1. MgBaO2 [No. 63], magnesium antisite on the barium site: r²SCAN with HSE06 band edges (+/0) charge transition level above the VBM 0.71 eV, (+/0) charge transition level below the CBM 3.98 eV
2. wurtzite aluminum nitride, scandium incorporated on the aluminum sublattice: PBE0 (remark: at or just beyond a band edge in HSE06) (0/-) charge transition level above the VBM 6.12 eV, (0/-) charge transition level below the CBM 0.21 eV
3. ordered Cd0.8Zn0.2S [No. 160], lithium incorporated on the cadmium sublattice, position 3a, x/a = 0, y/b = 0, z/c = 0.2: HSE06 (remark: further charges may be stable) (+/-) charge transition level above the VBM 0.28 eV, (+/-) charge transition level below the CBM 1.92 eV
4. alpha-quartz silica, arsenic-carbon pair (As_Si–C_Si): HSE06 (remark: the host may rearrange around As_Si–C_Si(-1)) (+/-) charge transition level above the VBM 3.86 eV, (+/-) charge transition level below the CBM 3.93 eV
5. cubic antiperovskite Ca3GeO [Pm-3m], interstitial H: DD-RSH-CAM (+/0) charge transition level above the VBM 0.34 eV, (+/0) charge transition level below the CBM 0.00 eV
6. CdAsP [No. 24], selenium incorporated on the phosphorus sublattice: HSE06 (+/0) charge transition level above the VBM 1.13 eV, (+/0) charge transition level below the CBM 0.01 eV
7. Hg2GeO4 [No. 70], germanium interstitial: r²SCAN+rVV10 with HSE06 band edges (remark: further charges may be stable) (4+/2+) charge transition level above the VBM 1.18 eV, (4+/2+) charge transition level below the CBM 1.11 eV, (2+/+) charge transition level above the VBM 2.11 eV, (2+/+) charge transition level below the CBM 0.18 eV, (+/0) charge transition level below the CBM 0.04 eV
8. ordered Hf0.5Zr0.5O2 [No. 7], lanthanum-strontium pair (La_Zr–Sr_Hf), ordered alloy structure: PBE0 (0/-) charge transition level above the VBM 1.16 eV, (-/3-) charge transition level above the VBM 1.82 eV
9. Pt2Ba5O9 [No. 150], interstitial hydrogen: r²SCAN with HSE06 band edges (+/0) charge transition level above the VBM 2.10 eV, (+/0) charge transition level below the CBM 1.57 eV, (0/-) charge transition level above the VBM 2.11 eV, (0/-) charge transition level below the CBM 1.56 eV
10. beta-gallium(III) oxide, germanium-vacancy pair (Ge_Ga–V_Ga): r²SCAN (remark: the host may rearrange around Ge_Ga–v_Ga(+1)) (+/0) charge transition level above the VBM -0.06 eV
11. MgZn2As2O8 [No. 14], molybdenum incorporated on the arsenic sublattice: HSE06 (+/0) charge transition level above the VBM 3.83 eV, (+/0) charge transition level below the CBM 1.06 eV, (0/-) charge transition level above the VBM 4.65 eV, (0/-) charge transition level below the CBM 0.24 eV
12. MgTa2O6 [P42/mnm], Ta vacancy: r²SCAN with HSE06 band edges (0/4-) charge transition level above the VBM 1.52 eV, (0/4-) charge transition level below the CBM 2.88 eV, (4-/5-) charge transition level above the VBM 1.57 eV, (4-/5-) charge transition level below the CBM 2.83 eV